| Compound | Symmetry | Functional | Remark | Result |
|---|---|---|---|---|
| HfCoGe | Pnma | r2SCAN | - | net moment 0.92 μB/formula unit |
| CuInSn2O6 | Pmm2 | HSE03 | - | magnetic moment 0.07 μB/formula unit |
| Ba<sub>5</sub>Re<sub>3</sub>O<sub>11</sub> | Immm | HSE06 | - | total magnetic moment 0.00 μB/formula unit |
| RbNa<sub>2</sub>CuCl<sub>4</sub> | Cmcm | r2SCAN | - | total magnetic moment 0.00 μB per formula unit |
| Tl<sub>3</sub>CuO<sub>2</sub> | C2/c | BEEF-vdW | - | net moment 0.00 μB/formula unit |
| CaW<sub>2</sub>O<sub>6</sub> | Pnma | HSE06 | the magnetic order is undecided | total spin moment 1.00 μB per formula unit |
| AgAuCd<sub>2</sub> | Fm-3m | r2SCAN | - | magnetic moment 0.00 μB/formula unit |
| LiRuCuSi | R-3m | r2SCAN | - | total spin moment 0.00 μB per formula unit |
| SrFe<sub>2</sub>O<sub>6</sub> | P6<sub>3</sub>/mcm | HSE06 | not the ground state | total magnetic moment per formula unit 6.00 μB |
| LiFeRhO<sub>4</sub> | Imma | r2SCAN | - | magnetic moment per formula unit 4.00 μB |
| Co<sub>4</sub>Pt<sub>5</sub>In | P4/mmm | r2SCAN | another spin order may be lower | net moment 9.96 μB/formula unit |
| Na3NpF7 | Cm | r2SCAN | - | magnetic moment 3.00 μB per formula unit |